* Li3BiO4 (space group Pmn21): hybrid DFT (HSE06) calculated band gap Eg 2.96 eV
* Ba3La2Y2O9 (space group R3): hybrid DFT (HSE06) calculated band gap Eg 4.47 eV
* cubic Ba2AlIrO6 (space group Fm-3m): hybrid DFT (HSE06) calculated band gap Eg 0.00 eV
* Ru5Co2 (space group C2/m), spins parallel: DFT (r2SCAN) calculated band gap Eg 0.00 eV